{"compound": "Ir2VAl", "space_group": "P4/mmm", "system": "193Ir Mössbauer spectrum", "method": "r²SCAN", "isomer shift against Ir metal (Ir) [mm/s]": 0.62}
{"compound": "NiTaNb2W4 intermetallic", "space_group": "No. 12", "system": "-1% biaxial strain parallel to (001)", "method": "PET-OMAD-S (machine-learned potential)", "volume [Å³ per atom]": 15.6}